[HSE] portlandite (Ca(OH)2): formation enthalpy = -1.94 eV/atom; vs lab value: formation enthalpy -235.8 kcal/mol (portlandite, 298 K)
[r²SCAN+rVV10 with HSE06 band edges] Rb3Ac2BiS6 (C2/m), Ac on Rb's site, site 4g at 0 0.33 0, in the growth that favours it most (remark: further charges may be stable): defect formation energy at the valence band maximum (q = +2) = -2.83 eV, defect formation energy at the valence band maximum (q = +1) = -0.43 eV, defect formation energy at the valence band maximum (q = 0) = 2.57 eV
[r²SCAN] Cd3Mg2SeTe4 (I-4m2), under an applied pressure of 1 GPa: ΔV/V0 = -2.294 %
[r²SCAN+rVV10] InPuSnBr6 (indium plutonium tin bromide) (P-31c): shortest Pu–Br bond length = 2.88 Å, shortest Sn–Br bond length = 2.97 Å, shortest In–Br bond length = 3.23 Å
[r²SCAN+rVV10 with HSE06 band edges] trigonal MgBr2(0001)/tetragonal Ag2BaGeS4(100): Ev(MgBr2) - Ev(Ag2BaGeS4) = -2.69 eV, Ec(MgBr2) - Ec(Ag2BaGeS4) = 1.14 eV
[r²SCAN + spin-orbit coupling] LiAgV2O4F4 (P2/c), valence-band holes (remark: The holes are so heavy that they may hop rather than move in bands, which the calculation assumes): thermopower at 600 K for a doping level of 1e+18 cm⁻³ = 870 uV/K, thermopower at 600 K for a doping level of 1e+19 cm⁻³ = 671 uV/K, thermopower at 600 K for a doping level of 1e+20 cm⁻³ = 473 uV/K, thermopower at 600 K for a doping level of 1e+21 cm⁻³ = 276 uV/K
[r²SCAN] Sr2PdGa3 (Pmm2): interband imaginary permittivity ε″ at 0.5 eV = 51, interband imaginary permittivity ε″ at 0.75 eV = 39, interband imaginary permittivity ε″ at 1 eV = 27, interband imaginary permittivity ε″ at 1.25 eV = 25, interband imaginary permittivity ε″ at 1.5 eV = 11, interband imaginary permittivity ε″ at 2 eV = 13
[r²SCAN] intermetallic ScRhZn (Cmcm): bulk modulus B = 126 GPa